- rhombohedral InN2Sc (space group R-3m, no. 166): DFT-PBEsol unit cell volume (hexagonal axes) 142.6 Å³, number of formula units Z 3
- VMoNbO6 (space group Cm): DFT-PBE conventional cell volume (18 atoms) 217.2 Å³, volume per atom 12.07 Å³